KZnN3O6 (R3), at the lattice parameters of KCdN3O6 by HSE06+BSE → binding energy of the lowest direct exciton 3.072 eV, energy of the lowest bright exciton 3.006 eV
CuPtGaO4 (Imma) by r2SCAN with spin–orbit coupling (remark: The undoped crystal's own electrons and holes change the coefficient by 10 μV/K or more up to 10¹⁹ per cm³ at 600 K and up to 10²⁰ at 900 K, and the second set's often at heavier doping and lower temperature too. Those values, of which some even have their sign reversed, hang on the gap, and on giving electrons and holes the same relaxation time. r2SCAN usually makes a gap too narrow. HSE06 gives these bands a gap of 1.43 eV; The holes are so heavy that they may hop rather than move in bands, which the calculation assumes) → undoped conductivity over relaxation time (a, 300 K) 0.00037 ×10¹⁸ per Ω m s, undoped conductivity over relaxation time (a, 600 K) 0.12 ×10¹⁸ per Ω m s, undoped conductivity over relaxation time (a, 900 K) 1.1 ×10¹⁸ per Ω m s, undoped conductivity over relaxation time (b, 300 K) 0.00021 ×10¹⁸ per Ω m s, undoped conductivity over relaxation time (b, 600 K) 0.076 ×10¹⁸ per Ω m s, undoped conductivity over relaxation time (b, 900 K) 0.73 ×10¹⁸ per Ω m s